Calculated properties

SevenNet-l3i5 (machine-learned potential) predicts that Ruddlesden–Popper Sr3Ti2O7 has a volume of the unit cell (Z = 2) of 318.4 Å³. DFT-r2SCAN gives monoclinic AgZnGa4 [P2/c] a volume of the unit cell (12 atoms) of 208.0 Å³. DFT-r2SCAN gives RbTa3Mo6Si18N36 [P-6] a volume of the unit cell (Z = 1) of 830.1 Å³. DFT-r2SCAN gives trigonal Ba3Sc2PuO9 [P-3m1] a volume of the unit cell of 221.8 Å³ and a number of formula units Z of 1. DFT-r2SCAN predicts that cubic Ga27GeAs26 [F-43m] has a volume of the unit cell (Z = 4) of 4916 Å³. PET-OMat-S (machine-learned potential) predicts that tetragonal Ti4CrMoCo2 [P4/mmm] has a volume of the unit cell (Z = 1) of 112.7 Å³. PET-OMat-S (machine-learned potential) predicts that RuAuCu4 [Pmmm] has a volume of the unit cell (Z = 1) of 79.95 Å³. PET-OMAD-S (machine-learned potential) predicts that Cu3Au-type Pt3Pb has a volume of the unit cell of 67.38 Å³, a number of atoms in the cell of 4 and a volume per atom of 16.85 Å³.